Computed values

| crystal | symmetry | functional | calculated direct QP gap (G₀W₀+SOC) [eV] | calculated minimum direct gap minus fundamental gap from G0W0 with spin-orbit coupling [eV] |
|---|---|---|---|---|
| monoclinic Se5 Te1 | C2 | G₀W₀@r2SCAN (with r2SCAN's spin-orbit coupling added) | 1.38 | 0.05 |
| α-SrAl$_{2}$O$_{4}$ | - | G₀W₀@r2SCAN (with r2SCAN's spin-orbit coupling added) | 7.41 | 0.09 |
| monoclinic Ag1 La1 Te2 | P2/m | G₀W₀@r2SCAN (with r2SCAN's spin-orbit coupling added) | 1.74 | 0.43 |
| orthorhombic O8 Pb1 Sn3 | Immm | G₀W₀@r2SCAN (with r2SCAN's spin-orbit coupling added) | 2.24 | 0.00 |